Simulation summary

sinoite (Si$_{2}$ON$_{2}$), substitutional Sb impurity at the Si site (Sb$_{\mathrm{Si}}$); HSE06 hybrid DFT; PL FWHM (300 K, electron capture, initial charge 0): 0.82 eV
LaNi6Ga6 (Immm); r2SCAN meta-GGA; principal EFG component V$_{zz}$ at the La site: -8.63 ×10²¹ V/m²; lanthanum electric field gradient (EFG) asymmetry parameter: 0.56; La quadrupolar coupling magnitude: 43.0 MHz; highest La NQR frequency: 8.91 MHz
Ge1 Pd1 Se4 (P2/m), +3% biaxial strain in the (100) plane; r2SCAN+rVV10; density of states within about 0.2 eV of the Fermi energy: 0.204 states/eV per atom
Be1 Ge1 Sb2 (I-42d); r2SCAN+rVV10; average volume of beryllium atoms by Bader partitioning: 3.5 Å3; average volume of germanium atoms by Bader partitioning: 23.9 Å3; average volume of antimony atoms by Bader partitioning: 36.5 Å3
Au3 Hf1 Mg2 (P4/mmm); r2SCAN meta-GGA; Drude plasma frequency: 5.85 eV; Fermi-surface rms average of v$_{F}$: 7.74 ×10⁵ m/s; product of resistivity and mean free path: 11.7 ×10⁻¹⁶ Ω m²; ħω_p,min: 4.43 eV; largest intraband plasma frequency: 6.45 eV; best-axis ρλ: 9.61 ×10⁻¹⁶ Ω m²
Fe7 Ni2 (P-3m1), +2.4% biaxial strain in the (0001) plane; DFT (PBEsol); volume per atom: 11.5 Å³/atom
F6 Sr1 V1 (R-3m); revPBE0; wavenumber of the lowest-lying optical phonon at the Brillouin zone centre (negative if imaginary): -604.3 1/cm
ZnIn2Te4 (I-4); r2SCAN+rVV10; mass per unit volume: 5.69 g cm⁻³; energy relative to competing phases: -17 meV per atom; E$_{coh}$: 2.88 eV per atom [experiment: density = 5.83 g/cm³ (defect chalcopyrite)]
Pd7 Sb2 Sn1 (I4/mmm); r2SCAN meta-GGA; interband imaginary permittivity ε″ at 0.5 eV: 107; interband imaginary permittivity ε″ at 0.75 eV: 74; interband imaginary permittivity ε″ at 1 eV: 52; interband imaginary permittivity ε″ at 1.25 eV: 32; interband imaginary permittivity ε″ at 1.5 eV: 23; interband imaginary permittivity ε″ at 2 eV: 16
Cu3 Sn1(1 1 1) slab (Pm-3m), terminated by Cu3 Sn1 over Cu3 Sn1; r2SCAN meta-GGA; workfunction: 4.62 eV
F1 Mn1 O4 P1 (P-1); r2SCAN+U; single-crystal elastic constant C44: 92.1 GPa; single-crystal elastic constant C55: 69.0 GPa; single-crystal elastic constant C66: 27.9 GPa; single-crystal elastic constant C14: -12.6 GPa; single-crystal elastic constant C15: -3.1 GPa; single-crystal elastic constant C16: 3.2 GPa
Ba5 Bi2 O2(0 1 0) slab (Pnma); r2SCAN meta-GGA (remark: may be polar); E$_{surf}$: 0.37 J m-2
Bi$_{2}$GeO$_{5}$(100) [Cmc2$_{1}$] with a CuTe(001) [Pmmn] overlayer, fit 2; r2SCAN+rVV10 with HSE06 band edges (remark: this method failed a lab check: a barrier's change between two metals on one substrate); n-type Schottky barrier height: 0.306 eV; p-type Schottky barrier height: 3.23 eV
NaCa2SbO (P4/mmm); r2SCAN meta-GGA; formation enthalpy: -1.86 eV per atom
BeGeP2 (Pmc21); HSE06 hybrid DFT; HSE06 hole complexity factor: 1.2; HSE06 hole effective mass along the lightest direction: 0.24 m_e; largest principal hole effective mass (HSE06): 0.74 m_e; minimum same-k energy spacing between the topmost valence band and the next near the valence band maximum in HSE06: 0.06 eV; assured HSE06 complexity factor for holes: 1.2; assured HSE06 hole DOS effective mass: 0.47 m_e
Ba2 In1 Sn7 (P-4m2); r2SCAN meta-GGA; In quadrupolar coupling magnitude: 98.0 MHz; highest In NQR frequency: 16.3 MHz